Calculations on trigonal VSTe [P3m1, No. 156] with HSE06 hybrid DFT yield a magnetization M of 0.5 Bohr magnetons per atom.
Calculations on rhombohedral PdCu$_2$Cd$_2$ [R$\bar{3}$m, No. 166] with PET-OMat-S (machine-learned potential) yield a B$_0$ of 100 GPa.